Computed values

formula, symmetry, theory, remark, result
CoTaTi₂, Fm3̄m, r²SCAN+rVV10, -, total spin moment 1.82 μB per formula unit
RbCsSiO₃, C2/m, PBE0, -, net moment 0.00 μB/formula unit
CuYO₂, I4₁/amd, r²SCAN+U, -, magnetic moment 0.00 μB/formula unit
Re₂WNb, Fm3̄m, DFT-r2SCAN, -, magnetic moment 0.00 μB/formula unit
SnPbTe₂, P4/mmm, r²SCANh, -, total spin moment 0.00 μB per formula unit
KNa2MgP, P4/nmm, DFT-r2SCAN, -, total spin moment per formula unit 0.00 μB
Y₄SrBaO₈, Pmc2₁, DFT-HSE06, -, total spin moment 0.00 μB/formula unit
tetragonal CrRbF₃ perovskite, -, DFT-r2SCAN, -, total spin moment per formula unit 0.00 μB
charge-disproportionated FeCaO₃, -, DFT-HSE06, -, magnetic moment per formula unit 4.0 μB
GaAg₂BS₄, I4̄, r²SCAN+rVV10, -, net magnetic moment 0.00 μB/formula unit
PdAgK₂Br₆, P2₁/c, r²SCAN+rVV10, the magnetic order is undecided, net magnetic moment per formula unit 0.67 μB
Cu3V2O8, P21/c, DFT-r2SCAN, -, net magnetic moment 0.00 μB per formula unit
InIr₂U₂, P4/mbm, DFT-PBEsol, other calculations of this phase find no net moment, net moment 0.91 μB/formula unit
PaOF₃, P4₁22, DFT-r2SCAN, -, total magnetic moment per formula unit 0.00 μB
GaWB, Cmcm, DFT-r2SCAN, -, net magnetic moment 0.00 μB per formula unit
Ir₃LaB₂, C2/m, DFT-r2SCAN, -, net magnetic moment 0.00 μB/formula unit
AlBe₃CuO₅, R3m, DFT-r2SCAN, -, net magnetic moment per formula unit 0.00 μB
Ag4PbHgO4, C2, r²SCAN+rVV10, -, magnetic moment per formula unit 0.00 μB
HgB2Se2, R-3m, HSE06+D3, -, total spin moment 0.00 μB per formula unit
VK₆SbTe₃, P6₃mc, DFT-r2SCAN, the magnetic order is undecided, net moment 2.00 μB/formula unit
PbZnNi₆, P6̄m2, optB88-vdW, another spin order may be lower, total magnetic moment 0.99 μB/formula unit
Be₃Mg₄Si₃O₁₃, P4̄3n, r²SCAN+rVV10, -, magnetic moment per formula unit 0.00 μB
GdSb, Fm-3m, DFT-PBEsol, other calculations of this phase find no net moment, magnetic moment 6.98 μB/formula unit
Co₁₉Y₅P₁₂, P6̄2m, DFT-r2SCAN, -, net magnetic moment per formula unit 9.08 μB
PbSr₂N₂, P4₂/mbc, DFT-r2SCAN, -, magnetic moment 0.00 μB per formula unit
Lu₃O₆B, C2/m, DFT-PBE, -, net moment 0.00 μB/formula unit
GaBeZr, P6₃/mmc, DFT-r2SCAN, -, magnetic moment 0.00 μB per formula unit
alpha-Fe2O3, R-3c, DFT-HSE06, other calculations of this phase find no net moment, net magnetic moment 10.00 μB per formula unit
NbOCl₃, P4̄2₁m, r²SCAN+rVV10, -, magnetic moment 0.00 μB per formula unit
MnPdCaGe₂, I4̄m2, DFT-r2SCAN, other calculations of this phase find no net moment, net magnetic moment 3.67 μB per formula unit
CaNiO3, P6322, r²SCAN+U, -, total spin moment 0.00 μB/formula unit
SrPbMnUO6, Pc, r²SCAN+U, the magnetic order is undecided, magnetic moment per formula unit 5.0 μB